Crystal  Symmetry  Functional  Remark  Total magnetic moment per formula unit [μB]
V₆Rh₇Bi₇  R3  LDA  the magnetic order is undecided  1.90